Computed values

With TM, we obtain for Sb2S5 (antimony pentasulfide) (space group Fdd2) (remark: doubtful: it relaxed to a cell whose proportions differ from the given one's by over 8%) a volume of the conventional unit cell of 1980 Å³ and a number of atoms in the cell of 56.
Calculations on the Sc-Rh-Ni compound Sc2RhNi (space group P4/mmm) with MS-PBEl yield a unit cell volume (4 atoms) of 65.48 Å³.